Simulation summary

YGe2SbTe5 [#156] (+2.4% uniaxial strain along [0001], other dimensions held) was studied in HSE06@PBE, where its computed band-gap energy equals 0.87 eV.